Computed values

Al3NiPt (P3m1, trigonal) by PBE => cell volume V 75.72 Å³, number of atoms in the cell 5
I7Nb3Te (P3m1, trigonal) by rev-vdW-DF2 => unit cell volume (11 atoms) 348.8 Å³
Al18Ni3TaTi2 (C2, monoclinic) by HSE06 => unit cell volume 717.5 Å³, number of formula units Z 2
EuGaMg (Pnma, orthorhombic) by PBE+U => unit cell volume (Z = 4) 319.6 Å³
CsHI2 (I4/mcm, tetragonal) by LDA => unit cell volume 600.7 Å³, number of formula units Z 4
FeThO3 (Pnma) by r²SCAN+U => volume of the unit cell 253.0 Å³, number of formula units Z 4, volume per atom 12.65 Å³
NaCl-type BaS by PET-OMAD-S (machine-learned potential) => unit-cell volume (8 atoms) 255.5 Å³, volume per atom 31.94 Å³
Fe3KO7Ti (P312, trigonal) by r²SCAN+U => unit-cell volume (Z = 1) 159.8 Å³